DFT results

When Sr₂Sn₃Ge (Imm2) is calculated with r²SCAN, the wavelength (dip in reflectance) is 690 nm and the reflectance (dip in reflectance) is 39 %.
When YMoGe₃ (P6₃/mmc) is calculated with r²SCAN, the wavelength (dip in reflectance) is 690 nm and the reflectance (dip in reflectance) is 46 %.